Simulation summary

r2SCAN run on MoGe2 (No. 62) finished: plasmonic FOM (−Re ε/Im ε) at 1064 nm = 0.00, reflectance R at λ = 1064 nm = 43 %, reflectance contrast between polarisations at 1064 nm = 7 points